Calculated properties

When Au2 Ba5 O1 Pd1 (#36) is calculated with r²SCAN, the average Bader charge of Ba is 1.19 e, the average Bader charge of Pd is -1.52 e, the average Bader charge of Au is -1.48 e and the average Bader charge of O is -1.45 e.

When YRuCuGe2 (I-4m2) is calculated with r²SCAN, the average Bader charge of Y is 1.73 e, the average Bader charge of Ru is -0.65 e, the average Bader charge of Cu is -0.09 e and the average Bader charge of Ge is -0.49 e.

When Ag1 Rh1 S4 Sn1 (#74) is calculated with r²SCAN, the average Bader charge of Ag is 0.46 e, the average Bader charge of Rh is 0.65 e, the average Bader charge of Sn is 1.64 e and the average Bader charge of S is -0.69 e.

When Pt6 Y5 (#65) is calculated with r²SCAN, the average Bader charge of Y is 1.79 e and the average Bader charge of Pt is -1.49 e.

We ran r²SCAN on Sr1 Y3 Zn4 (#123) and found that its average Bader charge of Sr is 1.23 e, its average Bader charge of Y is 1.48 e and its average Bader charge of Zn is -1.41 e.

We ran r²SCAN on Sc6RhGa5 (Cmmm) and found that its average Bader charge of Sc is 1.44 e, its average Bader charge of Rh is -1.91 e and its average Bader charge of Ga is -1.34 e.

We ran r²SCAN+rVV10 on C8H16O6S4Sn (C2/c) and found that its average Bader charge of Sn is 2.22 e, its average Bader charge of H is 0.11 e, its average Bader charge of C is 0.29 e, its average Bader charge of O is -1.27 e and its average Bader charge of S is 0.34 e.

When Ce2 K3 N6 Np1 (#12) is calculated with r²SCAN, the average Bader charge of K is 0.77 e, the average Bader charge of Ce is 2.01 e, the average Bader charge of Np is 2.37 e and the average Bader charge of N is -1.45 e.